{"compound": "BeSnN2", "space_group": "#122", "system": "temperature: 300", "method": "Boltzmann equation in PET-MAD, on a structure that the potential relaxed and DFT didn't", "coherence (tunnelling) conductivity normalised to total κ_L at 300 K (BTE, MLIP force constants) [%]": 0.95, "4-phonon scattering normalised by total scattering for heat-transporting modes at 300 K (phonon Boltzmann equation, MLFF) [%]": 2.7, "phonon mean free path at 50% cumulative lattice thermal conductivity at 300 K (BTE, machine-learning potential) [nm]": 125.3, "a-axis lattice thermal conductivity at 300 K (BTE, machine-learned potential) [W/m·K]": 25.32, "lattice thermal conductivity along the b axis at 300 K from the Boltzmann transport equation with a machine-learning potential [W/m·K]": 25.32, "lattice thermal conductivity along the c axis at 300 K (BTE, MLIP) [W/m·K]": 22.59}